DFT results

Task: estimate the DFT (r2SCAN) result for LuOF (lutetium oxyfluoride) (#166).
Answer: magnetic moment 0.00 μB per formula unit

Task: estimate the DFT-PBE result for LuCo₉Si₄ (#140) (remark: another spin order may be lower).
Answer: magnetic moment per formula unit 4.97 μB

Task: estimate the r2SCAN+rVV10 result for Tl₂TiO₃ (#62).
Answer: total magnetic moment 0.00 μB per formula unit

Q: What does DFT (r2SCAN) give for Cu₂RuO₅ (#71)?
A: The net moment per formula unit is 0.00 μB.

Task: estimate the DFT (r2SCAN) result for Fe3Ni12Rh (P4/mmm).
Answer: net magnetic moment 19.34 μB per formula unit

Task: estimate the DFT (r2SCAN) result for CoSe (F-43m).
Answer: magnetic moment per formula unit 0.00 μB

Q: What does BLYP give for TiCuAg (I4mm)?
A: The total magnetic moment is 0.44 μB/formula unit.

Task: estimate the r2SCAN+rVV10 result for AcCr₄Se₈ (#166).
Answer: total spin moment per formula unit 11.05 μB

Task: estimate the vdW-DF2 result for CoPdNi2 (P4/mmm).
Answer: total magnetic moment 3.05 μB per formula unit

Task: estimate the r2SCAN+U result for CrC₂O₄ (#12).
Answer: total magnetic moment per formula unit 0.00 μ_B

Q: What does DFT-PBEsol give for CoRh (Cmcm) (remark: not the ground state)?
A: The magnetic moment is 2.21 μB/formula unit.

Q: What does r2SCAN+rVV10 give for IrF₄ (iridium tetrafluoride) (#14)?
A: The magnetic moment is 0.00 μB per formula unit.

Q: What does optB86b-vdW give for HfTe₂ (hafnium ditelluride) (#164)?
A: The net moment is 0.00 μB/formula unit.

Q: What does r2SCAN+U give for ZnMo2O4 (Fd-3m)?
A: The magnetic moment is 0.00 μB per formula unit.

Q: What does DFT (r2SCAN) give for CaZn₂Al₃ (#191)?
A: The total magnetic moment is 0.00 μB per formula unit.

Q: What does DFT-PBE give for Ag₃Zr₂F₁₄ (#12)?
A: The total spin moment is 0.00 μB per formula unit.

Q: What does DFT (r2SCAN) give for LiMnBr₄ (#82)?
A: The magnetic moment is 0.00 μB per formula unit.

Q: What does DFT-PBE give for CsI (cesium iodide) (#148)?
A: The total spin moment is 0.00 μB/formula unit.

Q: What does TPSS give for Co₂NiPt₃ (#164)?
A: The net magnetic moment is 5.83 μB per formula unit.

Task: estimate the DFT-PBEsol result for NaTiTa₂O₆ (#225) (remark: another spin order may be lower).
Answer: net moment 2.17 μB/formula unit

Task: estimate the hybrid DFT (HSE06) result for Na₂Ba₃Sr₃Ca₂B₆N₁₂ (#166).
Answer: net magnetic moment 0.00 μB per formula unit

Task: estimate the r2SCANh result for BiNbOF₆ (#39).
Answer: net magnetic moment 0.00 μB/formula unit

Task: estimate the DFT (r2SCAN) result for FeIrO₄ (#65).
Answer: total spin moment 3.11 μB/formula unit

Task: estimate the DFT (r2SCAN) result for BaMgTiO₄ (#82).
Answer: net magnetic moment 0.00 μB per formula unit